Calculated properties

Formula & Symmetry & System & Functional & Remark & Result \\
\hline
RuMo$_2$Se$_4$ & P$\bar{1}$ & V$_{Ru}$ center & r2SCAN with HSE06 band edges & further charges may be stable & number of singly occupied orbitals in the 0 charge state 0.00; number of singly occupied orbitals in the -1 charge state 1; number of singly occupied orbitals in the -2 charge state 0.00 \\
Sr9Cu2Zn4O14 & C2/m & Sr vacancy, site 4i at 0.19 0 0.07 & r2SCAN with HSE06 band edges & further charges may be stable & number of singly occupied orbitals in the -1 charge state 1; number of singly occupied orbitals in the -2 charge state 0.00 \\
STO (SrTiO$_3$) & P4mm & Ti$_{i}$ center & r2SCAN with HSE06 band edges & further charges may be stable; By its imaginary polar vibration the perfect crystal would distort at 0 K, and these numbers are for the undistorted form & number of singly occupied orbitals in the +4 charge state 0.00; number of singly occupied orbitals in the +3 charge state 1 \\
calcium scandate (CaSc$_2$O$_4$) & Fd$\bar{3}$m & N$_{O}$ center & r2SCAN with HSE06 band edges & further charges may be stable & number of singly occupied orbitals in the +2 charge state 1; number of singly occupied orbitals in the 0 charge state 1; number of singly occupied orbitals in the -1 charge state 0.00 \\